According to DFT-r2SCAN, Fe2RhAl3 (P4/mmm) has a hull distance of 47 meV per atom, an energy of cohesion of 4.76 eV per atom, a total DOS at the Fermi energy of 0.41 per eV per atom, a γ_band of 5.82 mJ/(mol K²) and a ρ of 6.38 g/cm³.

At the DFT-r2SCAN level, Mg7Ag2 (P-3m1) shows a hull distance of 41 meV per atom, an energy of cohesion of 2.05 eV per atom, a total DOS at the Fermi energy of 0.29 per eV per atom, a γ_band of 6.21 mJ/(mol K²) and a ρ of 3.53 g/cm³.

At the DFT-r2SCAN level, NpAm2O6 (P-3m1) shows a hull distance of 10 meV per atom, an energy of cohesion of 6.20 eV per atom, a total DOS at the Fermi energy of 0.70 per eV per atom, a γ_band of 14.85 mJ/(mol K²), a ρ of 11.57 g/cm³ and a formation energy with SOC of -3.395 eV per atom.

At the r2SCAN+rVV10 level, EuCd2As2 (P-3m1) shows a hull distance of 0.0 meV per atom, an energy of cohesion of 3.02 eV per atom, a total DOS at the Fermi energy of 0.04 per eV per atom, a γ_band of 0.50 mJ/(mol K²) and a ρ of 7.10 g/cm³.

According to DFT-r2SCAN, Pd2PtGe (P4/mmm) has a hull distance of 82 meV per atom, an energy of cohesion of 4.76 eV per atom, a total DOS at the Fermi energy of 0.25 per eV per atom, a γ_band of 2.40 mJ/(mol K²), a ρ of 13.39 g/cm³ and a formation energy with SOC of -0.310 eV per atom.

At the DFT-r2SCAN level, TaW3Mo4 (Immm) shows a hull distance of 23 meV per atom, an energy of cohesion of 6.86 eV per atom, a total DOS at the Fermi energy of 0.43 per eV per atom, a γ_band of 8.08 mJ/(mol K²), a ρ of 14.48 g/cm³ and a formation energy with SOC of -0.054 eV per atom.

According to DFT-r2SCAN, BaLaAg5Al5 (Pmmm) has a hull distance of 40 meV per atom, an energy of cohesion of 3.50 eV per atom, a total DOS at the Fermi energy of 0.38 per eV per atom, a γ_band of 10.8 mJ/(mol K²) and a ρ of 6.32 g/cm³.

At the DFT-r2SCAN level, MgAu5Al (P4/mmm) shows a hull distance of 5 meV per atom, an energy of cohesion of 3.57 eV per atom, a total DOS at the Fermi energy of 0.29 per eV per atom, a γ_band of 4.83 mJ/(mol K²), a ρ of 13.81 g/cm³ and a formation energy with SOC of -0.375 eV per atom.

According to DFT-r2SCAN, MgPt2Al5 (Immm) has a hull distance of 89 meV per atom, an energy of cohesion of 4.55 eV per atom, a total DOS at the Fermi energy of 0.33 per eV per atom, a γ_band of 6.16 mJ/(mol K²), a ρ of 6.66 g/cm³ and a formation energy with SOC of -0.668 eV per atom.

According to r2SCAN+rVV10, La6AsSe3S2 (C2/m) has a hull distance of 6 meV per atom, an energy of cohesion of 5.84 eV per atom, a total DOS at the Fermi energy of 0.50 per eV per atom, a γ_band of 14.3 mJ/(mol K²) and a ρ of 6.11 g/cm³.

At the DFT-r2SCAN level, MoCr3Ga2C2 (P3m1) shows a hull distance of 1 meV per atom, an energy of cohesion of 4.75 eV per atom, a total DOS at the Fermi energy of 0.24 per eV per atom, a γ_band of 4.48 mJ/(mol K²) and a ρ of 7.02 g/cm³.

At the DFT-r2SCAN level, TiAgZn2 (P4/mmm) shows a hull distance of 63 meV per atom, an energy of cohesion of 2.78 eV per atom, a total DOS at the Fermi energy of 0.37 per eV per atom, a γ_band of 3.48 mJ/(mol K²) and a ρ of 7.68 g/cm³.

According to DFT-r2SCAN, Na2SrCd2 (I4/mmm) has a hull distance of 93 meV per atom, an energy of cohesion of 1.35 eV per atom, a total DOS at the Fermi energy of 0.60 per eV per atom, a γ_band of 7.10 mJ/(mol K²) and a ρ of 3.74 g/cm³.

At the DFT-r2SCAN level, KPb2 (P63/mmc) shows a hull distance of 13 meV per atom, an energy of cohesion of 2.43 eV per atom, a total DOS at the Fermi energy of 0.39 per eV per atom, a γ_band of 2.73 mJ/(mol K²), a ρ of 7.12 g/cm³ and a formation energy with SOC of -0.307 eV per atom.

At the DFT-r2SCAN level, CaAg8In4 (I4/mmm) shows a hull distance of 80 meV per atom, an energy of cohesion of 2.76 eV per atom, a total DOS at the Fermi energy of 0.30 per eV per atom, a γ_band of 9.2 mJ/(mol K²) and a ρ of 8.50 g/cm³.

According to DFT-r2SCAN, Y2SiSe (I41/amd) has a hull distance of 12 meV per atom, an energy of cohesion of 5.39 eV per atom, a total DOS at the Fermi energy of 0.13 per eV per atom, a γ_band of 1.24 mJ/(mol K²) and a ρ of 4.79 g/cm³.

According to DFT-r2SCAN, Hf4CoPt (I422) has a hull distance of 70 meV per atom, an energy of cohesion of 6.47 eV per atom, a total DOS at the Fermi energy of 0.75 per eV per atom, a γ_band of 10.62 mJ/(mol K²), a ρ of 14.12 g/cm³ and a formation energy with SOC of -0.502 eV per atom.

According to DFT-r2SCAN, CaLaAg4Si4 (P4/mmm) has a hull distance of 2 meV per atom, an energy of cohesion of 4.02 eV per atom, a total DOS at the Fermi energy of 0.26 per eV per atom, a γ_band of 6.1 mJ/(mol K²) and a ρ of 6.18 g/cm³.

At the DFT-r2SCAN level, Y3AgC (Pm-3m) shows a hull distance of 81 meV per atom, an energy of cohesion of 4.87 eV per atom, a total DOS at the Fermi energy of 0.68 per eV per atom, a γ_band of 8.00 mJ/(mol K²) and a ρ of 5.47 g/cm³.

According to DFT-r2SCAN, ErPd2Ge (Pnma) has a hull distance of 0.0 meV per atom, a total DOS at the Fermi energy of 0.30 per eV per atom, a γ_band of 2.84 mJ/(mol K²) and a ρ of 10.53 g/cm³.

At the DFT-r2SCAN level, SrRhO3 (I4/mcm) shows a hull distance of 33 meV per atom, an energy of cohesion of 4.97 eV per atom, a total DOS at the Fermi energy of 0.33 per eV per atom, a γ_band of 3.90 mJ/(mol K²) and a ρ of 6.54 g/cm³.

According to DFT-r2SCAN, Sr2CuGe3 (Fmmm) has a hull distance of 0.0 meV per atom, an energy of cohesion of 3.80 eV per atom, a total DOS at the Fermi energy of 0.13 per eV per atom, a γ_band of 1.86 mJ/(mol K²) and a ρ of 5.29 g/cm³.

At the DFT-r2SCAN level, Sc2PtGa8 (P4/mmm) shows a hull distance of 18 meV per atom, an energy of cohesion of 3.85 eV per atom, a total DOS at the Fermi energy of 0.32 per eV per atom, a γ_band of 8.2 mJ/(mol K²), a ρ of 7.42 g/cm³ and a formation energy with SOC of -0.535 eV per atom.

According to DFT-r2SCAN, Y2Cu4GaGe3 (P-4m2) has a hull distance of 15 meV per atom, an energy of cohesion of 4.37 eV per atom, a total DOS at the Fermi energy of 0.31 per eV per atom, a γ_band of 7.3 mJ/(mol K²) and a ρ of 7.18 g/cm³.